Simulation summary

Ti2Co4InAl in P4/mmm / PBEsol+DMFT / electronic heat capacity coefficient γ 35.016 mJ/(mol K²)
VTeSe in P-1 / r²SCAN+rVV10 / energy above hull 116 meV/atom / cohesive energy 4.02 eV/atom / states at Fermi level 0.32 per eV per atom / unenhanced Sommerfeld coefficient 2.28 mJ/(mol K²) / density 6.06 g/cm³ / formation energy with spin-orbit coupling -0.636 eV/atom
NbMoPt6 in P4/mmm, -1.5% (001) biaxial strain, out-of-plane dimension fixed / PBEsol+DMFT / electronic heat capacity coefficient γ 38.920 mJ/(mol K²)
LiSrGaN2 in C2/m / r2SCAN meta-GGA / isochoric heat capacity (50 K) 16.0 J/(mol K) / isochoric heat capacity (100 K) 41.5 J/(mol K) / isochoric heat capacity (200 K) 78.0 J/(mol K) / isochoric heat capacity (298 K) 97.5 J/(mol K) / isochoric heat capacity (600 K) 116.5 J/(mol K) / isochoric heat capacity (1000 K) 121.5 J/(mol K)
HfNi2Si2 in Fmmm / PBEsol+DMFT / electronic heat capacity coefficient γ 5.675 mJ/(mol K²)
RbLiO in Pnma / r2SCAN meta-GGA / isochoric heat capacity (50 K) 20.4 J/(mol K) / isochoric heat capacity (100 K) 34.8 J/(mol K) / isochoric heat capacity (200 K) 52.5 J/(mol K) / isochoric heat capacity (298 K) 61.8 J/(mol K) / isochoric heat capacity (600 K) 70.8 J/(mol K) / isochoric heat capacity (1000 K) 73.2 J/(mol K)
Zr3Ti2Sn3 in P63/mcm / r2SCAN meta-GGA / energy above hull 0.0 meV/atom / cohesive energy 5.12 eV/atom / states at Fermi level 0.54 per eV per atom / unenhanced Sommerfeld coefficient 10.24 mJ/(mol K²) / density 7.18 g/cm³ / formation energy with spin-orbit coupling -0.591 eV/atom
CaMg2Ni9 in R-3m / r2SCAN meta-GGA / energy above hull 0.0 meV/atom / cohesive energy 4.07 eV/atom / states at Fermi level 0.75 per eV per atom / unenhanced Sommerfeld coefficient 21.1 mJ/(mol K²) / density 6.54 g/cm³